A neutral Zn-on-Bi antisite defect (ZnBi) in cubic BiZnCu (F-43m, no. 216) (supercell size: 24 atoms) was studied in HSE12s, where its electronic density of states near the Fermi level (within about 0.4 eV) equals 0.292 states/eV per atom.

a-Sn<sub>0.63</sub>In<sub>0.37</sub>O<sub>1.815</sub> was studied in r2SCAN+rVV10 (remark: a learned potential made the glass), where its electronic dielectric constant equals 4.38 and its relative permittivity ε<sub>r</sub> (static) equals 16.5.

hexagonal PdMgSr (P-62m, no. 189) was studied in r²SCAN, where its plasma energy equals 3.89 eV, its Fermi-surface rms average of v<sub>F</sub> equals 6.52 ×10⁵ m/s, its electrical resistivity times electron MFP equals 22.3 ×10⁻¹⁶ Ω m², its lowest free-carrier plasma energy equals 3.83 eV, its maximum plasma frequency equals 3.99 eV and its ρλ along the most favorable axis equals 20.9 ×10⁻¹⁶ Ω m².

Within PBEsol, cubic NbTaCs<sub>6</sub>Se<sub>8</sub> (P-43m, no. 215) is found to have a volume per atom of 39 A^3/atom.

monoclinic AlCsP<sub>2</sub>O<sub>7</sub> (P2<sub>1</sub>/c, no. 14) was studied in r²SCAN, where its electron occupation of the 5p subshell per cesium atom equals 5.9, its cesium 5p band centre (filled states only, valence band top at zero) equals -5.91 eV, its electron occupation of the 3p subshell per aluminum atom equals 0.8, its aluminum 3p band centre (filled states only, valence band top at zero) equals -5.79 eV, its electron occupation of the 3p subshell per phosphorus atom equals 1.1 and its phosphorus 3p band centre (filled states only, valence band top at zero) equals -5.51 eV.

HoAgTe2 (P-421m) was studied in HSE06, where its electronic part of the relative permittivity (ε<sub>el</sub>) equals 9.26, its index of refraction (n) equals 3.04, its optical birefringence equals 0.129, its reflectivity below the band gap equals 0.255 and its electronic polarizability volume equals 20.2 Å³ per formula unit.

monoclinic Ti<sub>4</sub>AcCa<sub>3</sub>O<sub>12</sub> (Pm, no. 6) was studied in r2SCAN+U, where its electric field gradient (EFG) V<sub>zz</sub> at actinium nuclei equals 13.3 ×10²¹ V/m² and its EFG asymmetry parameter η at the Ac site equals 0.41.

Within r2SCAN + SOC, triclinic BaSbF<sub>7</sub> (P-1, no. 2) is found to have a spin splitting of the valence band of 0.00 meV, a spin-splitting coefficient α<sub>VB</sub> of 0.00 eV Å, a spin-splitting energy ΔE (CB) of 0.00 meV and a conduction-band spin-splitting constant α of 0.00 eV Å.